Calculated properties

Compound & Space group & Theory & Remark & Result \\
\hline
Fe2CoZn & P4/mmm & r2SCAN with spin–orbit coupling & - & Co orbital moment for magnetization along the c axis 0.073 μB; local orbital moment on Co for spin quantisation along the a axis 0.066 μB \\
SrIn2As2O7 & R32 & r2SCAN meta-GGA & - & convex hull distance ΔE_hull 146 meV/atom; cohesive energy 4.46 eV/atom; crystal density 4.26 g cm⁻³ \\
In2VTe4 & P-3m1 & r2SCAN with spin–orbit coupling & - & local orbital moment on V for spin quantisation along the a axis -0.042 μB \\
SrYF5 & C2/c & BLYP & - & directionally averaged hole effective mass (harmonic mean) 2.453 mₑ \\
InAlAsSb & Pmmn & r2SCAN meta-GGA & doubtful: it includes the strain energy of another functional's geometry & ΔEf 0.01 eV/atom \\
titanium(III) phosphide & P63/mmc & r2SCAN meta-GGA & - & Ti-3d N(EF) per eV per Ti atom 0.70; P-3p N(EF) per eV per P atom 0.035 \\
DyPt4In4 & P63/mmc & r2SCAN meta-GGA & - & ħω_ph at 50% of cumulative ρ(77 K) 9.3 meV \\
titanium carbide (100)/calcium oxide (100) interface & - & r2SCAN+rVV10 & this method failed a lab check: work of separation & work per unit area to separate the interface into two free surfaces 0.661 J/m2 \\
Y2Ti4Ga3N3 & C2/c & r2SCAN meta-GGA & - & Vzz(Y) 3.60 ×10²¹ V/m²; EFG asymmetry parameter η at the Y site 0.41 \\
CsVF5 & C2/c & r2SCAN+U & - & absolute difference between majority- and minority-spin VBM energies 2.28 eV; spin splitting between the conduction band edges 0.70 eV \\
TlPbTeI & R3m & r2SCAN+rVV10 shifted to the HSE06 gap & - & n(0) 3.10; optical dielectric constant 9.62; refractive index at 589 nm 3.83; long-wavelength birefringence 0.099; birefringence (λ = 589 nm) 0.239; photon energy hν at the 1 per micron onset of direct absorption 1.94 eV \\
GaSnAsO6 (10-12) & P312 & r2SCAN meta-GGA & may be polar & surface energy γ 1.42 J/m2 \\